[r2SCAN] Ba3Si6O9N4 (space group P3, #143), at a temperature of 300 K: lattice thermal conductivity κ_L in the a direction = 3.7 W m-1 K-1, lattice thermal conductivity κ_l in the b direction = 3.7 W m-1 K-1, lattice thermal conductivity along the c axis = 2.6 W m-1 K-1
[r2SCAN] LiSrAlF6 (space group P-31c, #163), at a temperature of 300 K: phonon thermal conductivity (κ_ph) = 2.4 W m-1 K-1, κ_L (isotopically pure) = 2.4 W m-1 K-1, κ_lat (grain size 100 nm) = 2.0 W m-1 K-1, lattice contribution to the thermal diffusivity = 0.90 mm²/s, C_V = 2.65 MJ/(m³ K), heat-capacity-weighted mean anharmonic linewidth relative to frequency (%) = 6.2 [lab value: thermal conductivity = 3.3 W/(m K) (trigonal, 300 K)]
[r2SCAN+U] Ta2VO6 (space group C2/m, #12), at a temperature of 600 K: lattice thermal conductivity κ_L in the a direction = 2.8 W m-1 K-1, lattice thermal conductivity κ_l in the b direction = 3.5 W m-1 K-1, lattice thermal conductivity along the c axis = 2.2 W m-1 K-1
[r2SCAN] CaMgF4 (space group C2/c, #15), at a temperature of 300 K: lattice thermal conductivity κ_L in the a direction = 4.9 W m-1 K-1, lattice thermal conductivity κ_l in the b direction = 3.5 W m-1 K-1, lattice thermal conductivity along the c axis = 4.8 W m-1 K-1